Calculated properties

According to r²SCAN, SrSiP2 (space group P41212) has a total spin moment of 0.00 μB/formula unit.
According to r2SCAN+rVV10, NiPdTe3 (space group P63mc) has a total spin moment of 0.00 μB/formula unit.
According to r²SCAN, K7Cs2 (space group R-3m) has a total spin moment of 0.00 μB/formula unit.
According to r2SCAN+rVV10, U2YCs3Te6 (space group C2/m) has a total spin moment of 6.0 μB/formula unit.
According to GGA-PBEsol, Fe6PtPdNi2 (space group P4mm) (remark: another spin order may be lower) has a total spin moment of 18.20 μB/formula unit.
According to r2SCAN+D3(BJ), Hf4VSSe9 (space group P3m1) (remark: another spin order may be lower) has a total spin moment of 1.04 μB/formula unit.
According to rev-vdW-DF2, MnP2SnS6 (space group C2) (remark: another spin order may be lower) has a total spin moment of 5.0 μB/formula unit.
At the AM05 level, NiNa2O2 (space group I4/mmm) (remark: other calculations of this phase find no net moment) shows a total spin moment of 2.0 μB/formula unit.
At the r²SCAN level, La2ScIn2 (space group P4/mbm) shows a total spin moment of 0.00 μB/formula unit.
At the r2SCAN+rVV10 level, Sc2HfSe4 (space group Cmmm) shows a total spin moment of 0.00 μB/formula unit.
According to r²SCAN, Ga4SeS3 (space group P63/mmc) has a total spin moment of 0.00 μB/formula unit.
According to GGA-PBE, TlCsTe (space group F-43m) has a total spin moment of 0.00 μB/formula unit.